Simulation summary

| compound | symmetry | method | remark | result |
|---|---|---|---|---|
| SnAuHf4N2 | P-6m2 | r²SCAN | - | energy above hull 70 meV/atom; cohesive energy 6.36 eV/atom; states at Fermi level 0.34 per eV per atom; unenhanced Sommerfeld coefficient 6.40 mJ/(mol K²); density 13.54 g/cm³; formation energy with spin-orbit coupling -1.157 eV/atom |
| Al9Mn3Y | C2/m | r²SCAN | - | energy above hull 0.0 meV/atom; cohesive energy 3.88 eV/atom; states at Fermi level 0.40 per eV per atom; unenhanced Sommerfeld coefficient 12.3 mJ/(mol K²); density 4.03 g/cm³ |
| ZnBa2GeN | P21/m | r²SCAN+rVV10 | - | energy above hull 62 meV/atom; cohesive energy 3.60 eV/atom; states at Fermi level 0.37 per eV per atom; unenhanced Sommerfeld coefficient 4.35 mJ/(mol K²); density 5.37 g/cm³ |
| Ag4YSi2 | Cmmm | r²SCAN | - | energy above hull 25 meV/atom; cohesive energy 3.84 eV/atom; states at Fermi level 0.29 per eV per atom; unenhanced Sommerfeld coefficient 4.76 mJ/(mol K²); density 7.57 g/cm³ |
| Pt6RhMo | C2/m | r²SCAN | - | energy above hull 22 meV/atom; cohesive energy 5.84 eV/atom; states at Fermi level 0.78 per eV per atom; unenhanced Sommerfeld coefficient 14.72 mJ/(mol K²); density 18.92 g/cm³; formation energy with spin-orbit coupling -0.187 eV/atom |
| GaPdCoHf | F-43m | r²SCAN | - | energy above hull 52 meV/atom; cohesive energy 5.07 eV/atom; states at Fermi level 0.33 per eV per atom; unenhanced Sommerfeld coefficient 3.08 mJ/(mol K²); density 11.32 g/cm³; formation energy with spin-orbit coupling -0.565 eV/atom |
| La2Pd3InSn4 | P-4m2 | r²SCAN | - | energy above hull 27 meV/atom; cohesive energy 4.34 eV/atom; states at Fermi level 0.36 per eV per atom; unenhanced Sommerfeld coefficient 8.5 mJ/(mol K²); density 8.34 g/cm³; formation energy with spin-orbit coupling -0.780 eV/atom |
| Sr2CaPt7Al2 | R-3m | r²SCAN | - | energy above hull 8 meV/atom; cohesive energy 5.43 eV/atom; states at Fermi level 0.36 per eV per atom; unenhanced Sommerfeld coefficient 10.2 mJ/(mol K²); density 11.96 g/cm³; formation energy with spin-orbit coupling -1.009 eV/atom |
| CuPt3Si5 | C2/c | r²SCAN | - | energy above hull 22 meV/atom; cohesive energy 5.37 eV/atom; states at Fermi level 0.27 per eV per atom; unenhanced Sommerfeld coefficient 5.76 mJ/(mol K²); density 9.29 g/cm³; formation energy with spin-orbit coupling -0.451 eV/atom |
| NiCrGe | P-62m | r²SCAN | - | energy above hull 0.0 meV/atom; cohesive energy 4.23 eV/atom; states at Fermi level 0.36 per eV per atom; unenhanced Sommerfeld coefficient 2.52 mJ/(mol K²); density 7.60 g/cm³ |
| Sc3MgCa3Te8 | R-3m | r²SCAN+rVV10 | - | energy above hull 63 meV/atom; cohesive energy 4.27 eV/atom; states at Fermi level 0.28 per eV per atom; unenhanced Sommerfeld coefficient 10.1 mJ/(mol K²); density 4.85 g/cm³; formation energy with spin-orbit coupling -1.515 eV/atom |
| SrRa2N2 | P-3m1 | r²SCAN+rVV10 | - | energy above hull 17 meV/atom; cohesive energy 3.51 eV/atom; states at Fermi level 0.06 per eV per atom; unenhanced Sommerfeld coefficient 0.65 mJ/(mol K²); density 7.02 g/cm³; formation energy with spin-orbit coupling -0.552 eV/atom |
| AuCoTh2 | P21/m | r²SCAN | - | energy above hull 0.0 meV/atom; cohesive energy 5.44 eV/atom; states at Fermi level 0.70 per eV per atom; unenhanced Sommerfeld coefficient 6.60 mJ/(mol K²); density 12.58 g/cm³; formation energy with spin-orbit coupling -0.468 eV/atom |
| Zn5Ag2Y | Immm | r²SCAN | - | energy above hull 102 meV/atom; cohesive energy 2.31 eV/atom; states at Fermi level 0.36 per eV per atom; unenhanced Sommerfeld coefficient 6.88 mJ/(mol K²); density 7.44 g/cm³ |
| Sr8Au2In | C2/m | r²SCAN | - | energy above hull 74 meV/atom; cohesive energy 2.52 eV/atom; states at Fermi level 0.71 per eV per atom; unenhanced Sommerfeld coefficient 18.5 mJ/(mol K²); density 4.60 g/cm³; formation energy with spin-orbit coupling -0.386 eV/atom |
| Ir5Ce2B4 | Fmmm | r²SCAN | - | energy above hull 0.0 meV/atom; cohesive energy 7.02 eV/atom; states at Fermi level 0.51 per eV per atom; unenhanced Sommerfeld coefficient 13.1 mJ/(mol K²); density 13.71 g/cm³; formation energy with spin-orbit coupling -0.791 eV/atom |
| Al3GaY3 | Imm2 | r²SCAN | - | energy above hull 57 meV/atom; cohesive energy 4.26 eV/atom; states at Fermi level 0.49 per eV per atom; unenhanced Sommerfeld coefficient 8.12 mJ/(mol K²); density 4.32 g/cm³ |
| Al6Rh5Co | Immm | r²SCAN | - | energy above hull 8 meV/atom; cohesive energy 5.51 eV/atom; states at Fermi level 0.27 per eV per atom; unenhanced Sommerfeld coefficient 7.6 mJ/(mol K²); density 7.84 g/cm³ |
| Cd2AgAtO6 | R3 | r²SCAN | - | energy above hull 59 meV/atom; states at Fermi level 0.20 per eV per atom; unenhanced Sommerfeld coefficient 4.6 mJ/(mol K²); density 7.66 g/cm³; formation energy with spin-orbit coupling -0.569 eV/atom |
| InTe3 | Cmcm | r²SCAN+rVV10 | - | energy above hull 79 meV/atom; cohesive energy 2.73 eV/atom; states at Fermi level 0.35 per eV per atom; unenhanced Sommerfeld coefficient 3.28 mJ/(mol K²); density 6.73 g/cm³; formation energy with spin-orbit coupling -0.191 eV/atom |
| InTlCsH | Imm2 | r²SCAN+rVV10 | - | energy above hull 65 meV/atom; cohesive energy 2.19 eV/atom; states at Fermi level 0.27 per eV per atom; unenhanced Sommerfeld coefficient 2.56 mJ/(mol K²); density 6.67 g/cm³; formation energy with spin-orbit coupling -0.169 eV/atom |
| FeCoNiZn | F-43m | r²SCAN | - | energy above hull 78 meV/atom; cohesive energy 4.04 eV/atom; states at Fermi level 0.19 per eV per atom; unenhanced Sommerfeld coefficient 1.80 mJ/(mol K²); density 8.64 g/cm³ |
| BiPdCa | Pnma | r²SCAN | - | energy above hull 0.0 meV/atom; cohesive energy 3.64 eV/atom; states at Fermi level 0.49 per eV per atom; unenhanced Sommerfeld coefficient 3.45 mJ/(mol K²); density 8.14 g/cm³; formation energy with spin-orbit coupling -0.791 eV/atom |
| Ga2Nb5Ge | I4/mcm | r²SCAN | - | energy above hull 0.0 meV/atom; cohesive energy 5.69 eV/atom; states at Fermi level 0.43 per eV per atom; unenhanced Sommerfeld coefficient 8.16 mJ/(mol K²); density 8.34 g/cm³ |
| Al5Cu3Ba2 | Ibam | r²SCAN | - | energy above hull 142 meV/atom; cohesive energy 3.56 eV/atom; states at Fermi level 0.54 per eV per atom; unenhanced Sommerfeld coefficient 12.7 mJ/(mol K²); density 4.61 g/cm³ |
| Ni7Cr | Fm-3m | r²SCAN | - | energy above hull 37 meV/atom; cohesive energy 4.47 eV/atom; states at Fermi level 1.26 per eV per atom; unenhanced Sommerfeld coefficient 23.76 mJ/(mol K²); density 8.89 g/cm³ |
| Mg3Rh4Si | R-3m | r²SCAN | - | energy above hull 0.0 meV/atom; cohesive energy 4.65 eV/atom; states at Fermi level 0.29 per eV per atom; unenhanced Sommerfeld coefficient 5.52 mJ/(mol K²); density 7.66 g/cm³ |
| PrOs2Si2 | I4/mmm | r²SCAN | 4f levels left out | energy above hull 0.0 meV/atom; states at Fermi level 0.46 per eV per atom; unenhanced Sommerfeld coefficient 5.45 mJ/(mol K²); density 10.9 g/cm³; formation energy with spin-orbit coupling -0.743 eV/atom |
| La2HfCo | Pnma | r²SCAN | - | energy above hull 305 meV/atom; cohesive energy 4.64 eV/atom; states at Fermi level 1.08 per eV per atom; unenhanced Sommerfeld coefficient 10.20 mJ/(mol K²); density 8.22 g/cm³; formation energy with spin-orbit coupling 0.096 eV/atom |
| MnGeTe4 | P2/m | r²SCAN+rVV10 | - | energy above hull 66 meV/atom; cohesive energy 3.09 eV/atom; states at Fermi level 0.51 per eV per atom; unenhanced Sommerfeld coefficient 7.14 mJ/(mol K²); density 6.44 g/cm³; formation energy with spin-orbit coupling -0.169 eV/atom |
| Sn11Ca7Li5 | Cmcm | r²SCAN | - | energy above hull 37 meV/atom; cohesive energy 3.10 eV/atom; states at Fermi level 0.29 per eV per atom; unenhanced Sommerfeld coefficient 15.9 mJ/(mol K²); density 4.27 g/cm³; formation energy with spin-orbit coupling -0.571 eV/atom |
| TaNb4Se2S2 | C2/m | r²SCAN | - | energy above hull 40 meV/atom; cohesive energy 5.85 eV/atom; states at Fermi level 0.45 per eV per atom; unenhanced Sommerfeld coefficient 9.54 mJ/(mol K²); density 7.93 g/cm³; formation energy with spin-orbit coupling -0.886 eV/atom |